First-principles data

DFT (r2SCAN) run on NiAg [Pmma, No. 51], spins alternating (010) planes finished: magnetic moment = 0.0 μB/atom